First-principles data

orthorhombic Ca₂PdPtZn (space group No. 44) was studied in r²SCAN, where its occupation n_4d per Pd atom equals 9.6, its Pd 4d-band center vs. E_F (occupied states) equals -3.11 eV, its occupation n_5d per Pt atom equals 9.4, its Pt 5d-band center vs. E_F (occupied states) equals -3.16 eV, its occupation n_3d per Zn atom equals 10 and its Zn 3d-band center vs. E_F (occupied states) equals -7.34 eV.

Within r²SCAN+rVV10, PtSe₂(0001) deposited on SnO₂(100) (remark: this method failed a lab check: work of separation) is found to have an ideal work of separation (W_sep) of 0.41 J m-2.

Within r²SCAN+U+rVV10, rhombohedral Cs₃Cr₂I₉ (space group No. 167) is found to have a mean Cs Bader volume of 39.5 Å^3, a mean Cr Bader volume of 11.7 Å^3 and a mean I Bader volume of 46.7 Å^3.

Within r²SCAN, the orthorhombic KCuNpS₃ (0 1 0) surface (space group No. 63) (terminated by K over 2 S) is found to have a specific surface energy of 0.35 J m-2.

Within HSE06, trigonal YMgCl₄ (space group No. 164) is found to have a calculated electronic band gap of 1.10 eV.

rhombohedral SnSi₅C₆ (space group No. 146) (-3% strain applied along the [0001] axis) was studied in PBEsol, where its electron effective mass m* equals 0.33 m_0.

Within BLYP, trigonal Y₂ZrRh₃ (space group No. 164) is found to have a calculated electronic band gap of 0.00 eV.

Within rev-vdW-DF2, rhombohedral As₂Te₃ (without spin polarization) is found to have a ρ_calc of 6.26 g cm⁻³. When As2Te3 (C2/m) is measured, the density is 6 g/cm³ (300 K).

tetragonal TiCo₆Ga (space group No. 123) was studied in r²SCAN, where its local magnetic moment on Ti equals -0.71 μB and its local magnetic moment on Ga equals -0.06 μB.

Within HSE06, orthorhombic Cu₃SbTe₄ (space group No. 31) is found to have a calculated E_g^SOC of 0.00 eV.

Within r²SCAN, cubic ordered Hg₀.₁₂₅Cd₀.₈₇₅Te (space group No. 216) is found to have a slope of E_g(T) at 300 K from lattice expansion alone of -0.04 meV/K, an implicit (lattice dilation) part of the zero-point bandgap correction of -8 meV and a lattice-expansion term of the band-gap renormalisation at 300 K of -14 meV.

Within r²SCAN, the α-NaSbS₂ (0 0 1) surface (terminated by NaSbS₂ over NaSbS₂, from the bulk band edges) is found to have a surface electron affinity of 3.57 eV.

orthorhombic ordered LuIn₀.₅Ga₀.₅N₂ (space group No. 38) was studied in optB88-vdW, where its calculated electronic band gap equals 0.84 eV.

Within PET-MAD-S 1.6 (machine-learned potential), Ca2Sn2SeS3 (space group I4/mmm) is found to have a cell volume per atom of 24.8 Å^3/atom.

trigonal RbNaIrBr₆ (space group No. 149) was studied in r²SCAN+rVV10, where its hole eff. mass (ab plane) equals 5.3 m_0 and its hole effective mass along c equals 5.4 m_0.

Within vdW-DF2, rhombohedral RbK₂LuBr₆ (space group No. 146) (remark: doubtful) is found to have a hole conductivity effective mass (directional harmonic mean) of 6.340 m_0.

orthorhombic Yb₂AlGe₃ (space group No. 62) was studied in r²SCAN, where its cell volume per atom equals 21.4 Å^3/atom.

monoclinic Ge₃AsTe₆ (space group No. 11) was studied in r²SCAN+rVV10, where its bulk layer spacing d equals 11.22 angstrom and its closest interlayer contact distance equals 3.30 angstrom.

Cs2FeO4 (space group Pnma) was studied in r²SCANh (remark: the magnetic order is undecided), where its highest magnetic moment on any atom equals 1.37 μB, its magnetisation μ_0M equals 0.00 T and its magnetic energy difference ΔE = E_other − E_FM (lowest-energy other order) equals 0.0 meV per magnetic atom.

A missing cadmium atom in hexagonal CdS (space group No. 186) (Wyckoff site 2b, x = 1/3, y = 2/3, z = 0.83) was studied in r²SCAN+rVV10 with HSE06 band edges (remark: further charges may be stable), where its no-phonon line energy for electron trapping by the defect in charge state -1 equals 0.97 eV, its Franck–Condon shift for electron capture at charge -1 equals 0.49 eV, its mean phonon energy of the q → q − 1 electron-capture transition with q = -1 equals 20 meV, its lower bound on the Huang–Rhys factor S for electron capture in charge state -1 equals 24.9, its configuration-coordinate crossing-point barrier for electron capture by the -1 charge state equals 0.11 eV and its free-to-bound emission peak (radiative electron capture, initial q = -1) equals 0.47 eV.

Within r²SCAN, a-Co-Nb-Al (14 at.% Nb and 5 at.% Al, balance Co) (remark: a learned potential made the glass) is found to have a density d of 8.56 g cm⁻³.

orthorhombic TlCdCl₃ (space group No. 62) was studied in r²SCAN and r²SCAN+rVV10, where its static dielectric constant ε_0 equals 12.5.

Within r²SCAN, the (010) surface of AgNbO3 (space group Pmc21) is found to have a specific surface energy of 0.77 J m-2.

Within r²SCAN+rVV10, BaSrTeS (space group R3m) is found to have a bulk elastic modulus of 41 GPa.